DFT results

Within r2SCAN+rVV10, AcNbO4 (Cmc21) is found to have a unit cell volume of 337.2 Å³ and a number of formula units Z of 4. ordered Sn0.25Ge0.75 (P3m1) was studied in PET-OMat-S (machine-learned potential), where its unit cell volume (8 atoms) equals 216.3 Å³ and its volume per atom equals 27.04 Å³. Within r2SCAN, Pa2GeO6 (P-1) is found to have a unit cell volume of 269.1 Å³ and a number of atoms in the cell of 18. Within PET-OMAD-S+D3(BJ) (machine-learned potential), GaAl2AsSb2 (Imm2) is found to have a unit cell volume (12 atoms) of 311.4 Å³ and a volume per atom of 25.95 Å³. Within LDA, baddeleyite TiO2 is found to have a unit cell volume of 111.1 Å³, a number of atoms in the cell of 12 and a volume per atom of 9.260 Å³. C14H16Cu2N8S4 (P-1) was studied in CHGNet 0.3.0+D3(BJ) (machine-learned potential), where its unit cell volume (Z = 1) equals 436.3 Å³. Within r2SCAN+rVV10, CsTl3F4 (Pm) is found to have a unit cell volume (Z = 3) of 536.9 Å³ and a volume per atom of 22.37 Å³. Ag2AuGaF6 (C2/m) was studied in SevenNet-l3i5 (machine-learned potential), where its unit cell volume (Z = 2) equals 304.5 Å³ and its volume per atom equals 15.22 Å³. Within r2SCAN+U+rVV10, AlCrF6 (Fm-3m) is found to have a unit cell volume (Z = 4) of 403.5 Å³. Within SCAN, ordered Ge0.2Si0.8C (P3m1) is found to have a unit cell volume of 106.2 Å³ and a number of atoms in the cell of 10. ThTe2 (Pnma) was studied in r2SCAN+rVV10, where its unit cell volume (12 atoms) equals 378.1 Å³. ordered CdSe0.8Te0.2 (C2/m) was studied in PET-OMAD-S (machine-learned potential), where its unit cell volume equals 466.5 Å³ and its number of atoms in the cell equals 20. Within HSE03, Ni3Ag6Sn2Bi (P3m1) is found to have a unit cell volume of 210.5 Å³ and a number of atoms in the cell of 12. Within PBE, SrCaSn2O6 (P4/mmm) is found to have a unit cell volume of 135.7 Å³ and a number of formula units Z of 1. Within PBEsol, Ba2Sc2P2C (I4/mmm) is found to have a unit cell volume of 322.2 Å³, a number of atoms in the cell of 14 and a volume per atom of 23.02 Å³. Within PBEsol, YIn2AlN4 (I4/mmm) is found to have a unit cell volume (16 atoms) of 193.5 Å³. Within r2SCAN, Ba2Ag2Bi2SeS5 (Pm) is found to have a unit cell volume of 322.1 Å³, a number of formula units Z of 1 and a volume per atom of 26.84 Å³. Zr3Sc2Zn (P4/mmm) was studied in r2SCAN+SOC, where its unit cell volume (6 atoms) equals 131.9 Å³ and its volume per atom equals 21.98 Å³. SnSiO4 (C2221) was studied in PBE, where its unit cell volume equals 418.7 Å³, its number of formula units Z equals 4 and its volume per atom equals 17.45 Å³. HfTi2C3 (C2/m) was studied in SevenNet-l3i5 (machine-learned potential), where its unit cell volume equals 264.7 Å³ and its number of atoms in the cell equals 24. Within AM05, SrNi2Al3 (P6/mmm) is found to have a unit cell volume of 101.4 Å³ and a number of atoms in the cell of 6. Rb2CaZn2O4 (C2/m) was studied in r2SCAN, where its unit cell volume equals 292.1 Å³ and its number of atoms in the cell equals 18. MgZn2O3 (P3m1) was studied in PBEsol, where its unit cell volume (12 atoms) equals 141.8 Å³. BaSe3 (C2/m) was studied in rev-vdW-DF2, where its unit cell volume equals 239.8 Å³ and its number of atoms in the cell equals 8.